Simulation summary

HfV2C2 (R-3m) by HSEsol → minimum optical phonon frequency ω_min at the Γ point (imaginary modes negative) 143.2 1/cm